Calculated properties

| formula | space group | functional | remark | result |
|---|---|---|---|---|
| C14 Laves phase NbFe2 | P63/mmc | revPBE | - | net magnetic moment 1.08 μB/formula unit |
| CdZnNCl | No. 156 | r2SCAN meta-GGA | - | net moment per formula unit 0.00 μB |
| Cr3Fe3Ir2N2 | No. 69 | r2SCAN meta-GGA | doubtful: the run may have ended in a false, metastable or unconverged electronic or spin state; another spin order may be lower | magnetic moment 17.49 μB/formula unit |
| MnPdPtO6 | No. 149 | SCAN | another spin order may be lower | total magnetic moment 3.00 μB per formula unit |
| NaVSe2 | R-3m | DFT (PBE) | - | net magnetic moment 2.0 μB/formula unit |
| Zn3SbTe2 | Imm2 | r2SCAN+rVV10 | - | total magnetic moment 0.00 μB/formula unit |
| Ru2AlGe2 | P-4c2 | r2SCAN+rVV10 | - | magnetic moment 0.00 μB/formula unit |
| Zn2MnI6 | P-31m | rVV10 | another spin order may be lower | net magnetic moment 5.00 μB per formula unit |